Crystal, Space group, System, Method, Result, measured
Gd2MnFeC4, "Pmm2, orthorhombic", -, DFT-r2SCAN, crystallographic density Dx 7.67 g/cm³; ΔE vs. competing phases 8 meV per atom; E_coh 6.08 eV atom⁻¹; density of states at the Fermi level 0.25 per eV per atom, -
BaCrF6, "C2/m, monoclinic", -, G0W0 from HSE06, minimum spin-conserving direct band gap (HSE06+G0W0) 4.40 eV; CBM spin splitting ΔE_CBM (G₀W₀/HSE06) 1.30 eV; bandgap from single-shot GW on top of HSE06 4.40 eV; exchange splitting of the valence band maximum from G0W0 on top of HSE06 1.41 eV, -
ordered Zr0.75Ti0.25S2, -, nanosheet, DFT-PBE, ionisation energy 6.32 eV, -
ordered Ga2Ge0.5Si0.5S2, "R3m, rhombohedral", -, r²SCAN+D4, average volume per atom 21.7 Å³ per atom, -
rock-salt HfC, "Fm-3m, cubic", -, DFT-r2SCAN, formation energy from the elements -1.09 eV atom⁻¹, "formation enthalpy = -225.9 kJ/mol (cubic, 298 K)"
Li4FeSb2, "Pma2, orthorhombic", -, DFT-r2SCAN, maximum atomic magnetic moment μ_max 3.26 μB; net magnetization 0.00 T; magnetic energy difference ΔE = E_other − EFM (lowest-energy other order) -80 meV per magnetic atom, -
ordered K0.5Li1.5Se, "P-3m1, trigonal", -, r²SCAN+rVV10, average volume per atom 20.4 Å³ per atom, -
RbK2TbV2O8, "P-3m1, trigonal", -, r²SCAN+rVV10, crystallographic density Dx 3.99 g/cm³; ΔE vs. competing phases 3 meV per atom, -